First-principles data

Calculations on manganic sulfate (Mn2(SO4)3) [No. 148] with r²SCAN+U shifted to the HSE06 gap yield a refractive index at long wavelengths of 2.14, an electronic permittivity of 4.56, a refractive index at 589 nm of 1.53, a birefringence at long wavelengths of 0.102, a birefringence at 589 nm of 0.380 and an onset of direct absorption at 1 per μm of 1.69 eV. With r²SCAN+rVV10 shifted to the HSE06 gap, we obtain for Cs3PdO2 [No. 58] a calculated onset above band gap of 0.11 eV, an onset of direct absorption at 10 per μm of 1.85 eV, a direct absorption at 589 nm of 0.39 per μm and an efficiency of an ideal solar cell 0.5 μm thick by direct absorption of 12.0 %. Calculations on GaAsO4 [C2221] (at 300 K) with r2SCAN yield an isochoric heat capacity of 1.98 MJ/(m³ K). Calculations on Cu3VTe3S [No. 160] with r2SCAN yield an electron Frohlich coupling of 0.217, an electron polaron binding of 4.2 meV, an electron polaron mass of 1.7 m_e, a hole Frohlich coupling of 0.106, a hole polaron binding of 2.1 meV and a hole polaron mass of 0.40 m_e. Calculations on Zr5Ni2Sb [No. 140] with r2SCAN yield an electrons per atom (filled shells, Sb 5p) of 3.7 and a band centre from the Fermi level (filled shells, Sb 5p) of -3.65 eV. With HSE06 with spin–orbit coupling, we obtain for hole transport in CaAgBi [No. 194] a Seebeck coefficient at 600 K (doping 1e+18 per cm³) of -55 μV/K, a Seebeck coefficient at 600 K (doping 1e+19 per cm³) of -53 μV/K, a Seebeck coefficient at 600 K (doping 1e+20 per cm³) of -35 μV/K and a Seebeck coefficient at 600 K (doping 1e+21 per cm³) of 28 μV/K. Calculations on the (11-20) surface of CdZn3Se3Te [No. 156] (6.2 Å film) with HSE06 yield a surface electron affinity of 3.38 eV. With r2SCAN, we obtain for Mg2Ag5Au5 [C2/m] an electrons per atom (filled shells, Ag 4d) of 9.9, a band centre from the Fermi level (filled shells, Ag 4d) of -4.83 eV, an electrons per atom (filled shells, Au 5d) of 9.8 and a band centre from the Fermi level (filled shells, Au 5d) of -4.56 eV. With r2SCAN, we obtain for YTe2 [C2/m] a formation energy of -1.36 eV/atom. With r2SCAN, we obtain for BaCrPuN4 [No. 2] a net magnetic moment of 0.57 μB/atom. Calculations on GeSi3 [R-3] (-0.5% biaxial strain in the (0001) plane) with LDA yield a density of states within about 0.2 eV of the Fermi level of 0.114 states/eV per atom. With r2SCAN, we obtain for MoIrAl3 [I4mm] a volume of 14.5 Å³/atom. Calculations on Y2VTe5 [No. 2] with r²SCAN+rVV10 (remark: the magnetic order is undecided) yield a largest atomic moment of 2.05 μB, a magnetisation of 0.10 T and a size of the spin polarisation at Fermi level of 38 %. With r2SCAN, we obtain for F in an interstitial position in amorphous Zr0.1818Al0.1818O0.6364 (mean over sites) (remark: the same calculation in HSE06 failed its lab check; a learned potential made the glass) a transition level above valence band (0/-1) of 0.34 eV. Calculations on AlCl5 [No. 8] with r²SCAN+rVV10 yield an electron density of states mass of 1.6 m_e, an effective density of conduction states at 300 K of 5e+19 per cm³, a distance to the next conduction band of 1.31 eV, a hole mass of 1.8 m_e, a hole density of states mass of 6.5 m_e and an effective density of valence states at 300 K of 4.2e+20 per cm³. With HSE06, we obtain for ZrInZn2 [No. 123] a density of states within about 0.2 eV of the Fermi level of 0.297 states/eV per atom, a shear modulus (Hill average) of 64.16 GPa, a Young's modulus (Hill average) of 157.6 GPa, an elastic constant C11 of 175.2 GPa, an elastic constant C12 of 64.07 GPa and an elastic constant C13 of 60.28 GPa. With r2SCAN, we obtain for cerium nickel borocarbide (CeNi2B2C) [No. 139] a reflectance (450 nm) of 50 %, a reflectance (550 nm) of 57 %, a reflectance (633 nm) of 53 % and a reflectance (650 nm) of 52 %. Calculations on Ca5Sb2As2 [No. 64] with r²SCAN+rVV10 yield an energy above hull of 0.0 meV/atom, a cohesive energy of 3.81 eV/atom, a density of 3.99 g/cm³ and a formation energy with spin-orbit coupling of -1.282 eV/atom. With r2SCAN, we obtain for Zn4B6O12Te [No. 217] (remark: signs depend on the cell's orientation) a piezoelectric stress coefficient (e14) of -0.04 C/m². Calculations on SiSeS [No. 14] with HSE06 yield a calculated least direct gap of 3.59 eV. Calculations on KRbTe [No. 216] with r2SCAN yield a formation energy of -1.21 eV/atom. With r2SCAN, we obtain for Na3Au2Sn4 [C2/m] an electrons per atom (filled shells, Au 5d) of 9.7, a band centre from the Fermi level (filled shells, Au 5d) of -4.56 eV, an electrons per atom (filled shells, Sn 5s) of 1.5, a band centre from the Fermi level (filled shells, Sn 5s) of -7.44 eV, an electrons per atom (filled shells, Sn 5p) of 3.0 and a band centre from the Fermi level (filled shells, Sn 5p) of -2.71 eV. With r²SCAN+rVV10, we obtain for CuTe [Fm-3m] a net magnetic moment of 0.00 μB/atom. With r2SCAN, we obtain for Sr3Zn4Ge4 [Immm] a nearest neighbours (Zn–Ge) of 2.45 Å, a nearest neighbours (Sr–Ge) of 3.31 Å and a nearest neighbours (Sr–Zn) of 3.31 Å.